Pr4Mn2As5 (P-3m1); PBE; unit cell volume (Z = 1): 275.2 Å³; volume per atom: 25.02 Å³
AgI2Tl (I4/mcm); PBEsol; unit cell volume (Z = 4): 509.8 Å³; volume per atom: 31.86 Å³
Sr2HfZrO6 (P4/m); PBE; unit cell volume (10 atoms): 141.0 Å³
CuTe2Zn (P3m1); SevenNet-0 (machine-learned potential); unit cell volume: 111.1 Å³; number of formula units Z: 1; volume per atom: 27.77 Å³
C14H13IN2PdS (P-1); r2SCAN+rVV10; unit cell volume (64 atoms): 716.8 Å³
Cu6InSn (P-6m2); r2SCAN; unit cell volume (8 atoms): 111.6 Å³; volume per atom: 13.95 Å³
δ-AuSn (P6_3/mmc); r2SCAN; unit cell volume (4 atoms): 92.07 Å³; volume per atom: 23.02 Å³
TaV3C2 (Imma); r2SCAN; unit cell volume (Z = 4): 283.2 Å³
La6MoSe12 (R-3); r2SCAN; unit cell volume (hexagonal axes): 1707 Å³; number of atoms in the cell: 57
CdHgTe4Zn2 (P-4m2); PET-OMat-S (machine-learned potential); unit cell volume: 263.4 Å³; number of atoms in the cell: 8
Ga2Ru3W (P4/mmm); r2SCAN; unit cell volume (6 atoms): 83.63 Å³; volume per atom: 13.94 Å³
PPd2 (Cmc2_1); HSE06; unit cell volume (Z = 8): 345.5 Å³
SrMoO4 (Cmcm); PBEsol; unit cell volume (24 atoms): 391.3 Å³
CePt12 (I4/mmm); PBEsol; unit cell volume (Z = 2): 428.2 Å³; volume per atom: 16.47 Å³
O6SSnSr (P312); r2SCAN+rVV10; unit cell volume (9 atoms): 114.2 Å³; volume per atom: 12.69 Å³
Al3GaP4 (P-43m); LDA; unit cell volume: 160.7 Å³; number of atoms in the cell: 8
AuCo4Sc (F-43m); r2SCAN; unit cell volume (24 atoms): 319.6 Å³
Br12CaCs4PbSn2 (I4/mmm); PET-OMAD-S (machine-learned potential); unit cell volume (Z = 2): 1534 Å³; volume per atom: 38.34 Å³
PdTi6Zn (Pm-3); r2SCAN; unit cell volume: 128.8 Å³; number of formula units Z: 1
MnP-type PdSi (Pnma); MACE-MPA-0 (machine-learned potential); unit cell volume (8 atoms): 117.7 Å³
GaYZn (P-6m2); BEEF-vdW; unit cell volume (Z = 1): 61.42 Å³
BaCaMoO6Sr (F-43m); r2SCAN; unit cell volume (40 atoms): 576.4 Å³; volume per atom: 14.41 Å³
S3Se2Zn5 (Cm); r2SCAN+D4; unit cell volume (20 atoms): 411.1 Å³
β-cristobalite O2Si (I-42d); SCAN+rVV10; unit cell volume: 175.7 Å³; number of formula units Z: 4
AlNbRu2 (Fm-3m); PBEsol; unit cell volume: 229.6 Å³; number of formula units Z: 4
CaHf5Pd (I4/mmm); r2SCAN; unit cell volume: 3360 Å³; number of atoms in the cell: 140
NaS2Sc (R-3m); HSE06; unit cell volume (hexagonal axes, Z = 3): 241.3 Å³; volume per atom: 20.11 Å³
C4Cl3CoO4Ge (R3); r2SCAN+D3(BJ); unit cell volume (hexagonal axes, Z = 3): 744.0 Å³
HfSi2Zr (P4/mmm); SCAN; unit cell volume: 76.46 Å³; number of formula units Z: 1; volume per atom: 19.11 Å³
Ge3Mn3TaTi2 (Amm2); PBEsol; unit cell volume (Z = 2): 243.9 Å³
Al4NiRh (R-3m); PBE; unit cell volume (hexagonal axes): 289.3 Å³; number of atoms in the cell: 18; volume per atom: 16.07 Å³
SiGe5N8 (Pm); PET-OMat-S (machine-learned potential); unit cell volume: 172.7 Å³; number of atoms in the cell: 14; volume per atom: 12.33 Å³